rhombohedral NaOH (No. 160), shear strain of +1.5% between the [0001] and [11-20] directions by mBJ (remark: doubtful) → harmonic mean of the directional hole effective masses 2.829 m_0
tetragonal PtHg<sub>2</sub>(110) surface (No. 123) by PBE → work function φ 4.23 eV
Mg2ThI6 (P3m1, no. 156) by r2SCAN+rVV10 → volume per atom 35.1 Å3/atom
hexagonal Be (No. 194), -1.2% strain applied along the [0001] axis by optB88-vdW → near-Fermi-level density of states (DOS, window half-width ≈ 0.2 eV) 0.062 states/eV per atom, direction-averaged Drude plasma frequency 5.813 eV, intraband plasma frequency ω<sub>p</sub> (E ∥ ab) 6.205 eV, Drude plasma energy ħω_p along the c axis 4.935 eV, ρ × λ (directional average) 18.38 10⁻¹⁶ Ω m², ρ<sub>0λ</sub> within the basal plane 16.61 10⁻¹⁶ Ω m²
tetragonal Pd<sub>2</sub>Au<sub>7</sub>In<sub>3</sub> (No. 123) by r2SCAN → volume per atom 17.8 Å3/atom
cubic Cs<sub>2</sub>KPbF<sub>6</sub> (No. 225) by r2SCAN → calculated density 4.81 g cm⁻³, decomposition energy (negative if stable) 26 meV atom⁻¹, cohesive energy 3.75 eV atom⁻¹
Li2Fe2OSe3 (C2) by r2SCAN → calculated density 4.08 g cm⁻³, cohesive energy 3.91 eV atom⁻¹
monoclinic MnFeGe<sub>2</sub> (No. 4) by r2SCAN → volume per atom 13.6 Å3/atom
ThPtSi (P63mc) by r2SCAN → magnetic moment 0.00 μ_B/atom
monoclinic PbLaBS<sub>4</sub> (No. 4) by r2SCAN → calculated density 5.09 g cm⁻³, cohesive energy 4.80 eV atom⁻¹
trigonal Li<sub>2</sub>ThCl<sub>6</sub> (No. 162) by r2SCAN+rVV10 → calculated density 3.57 g cm⁻³, decomposition energy (negative if stable) 37 meV atom⁻¹, cohesive energy 4.29 eV atom⁻¹
Mg2MnH7 (P42nm, no. 102) by r2SCAN → calculated density 2.52 g cm⁻³, decomposition energy (negative if stable) -5 meV atom⁻¹, cohesive energy 2.52 eV atom⁻¹
hexagonal Ba<sub>4</sub>OI<sub>3</sub>Cl<sub>3</sub> (No. 186) by r2SCAN+rVV10 → magnetic moment 0.00 μ_B/atom
orthorhombic Sr<sub>3</sub>P<sub>4</sub> (No. 43) by r2SCAN → calculated density 3.51 g cm⁻³, decomposition energy (negative if stable) -16 meV atom⁻¹, cohesive energy 3.85 eV atom⁻¹
orthorhombic TiMoB<sub>2</sub> (No. 38) by PBE → volume per atom 10.3 Å3/atom
CaGa2N2 (P63/mmc) by r2SCAN → bulk modulus 135 GPa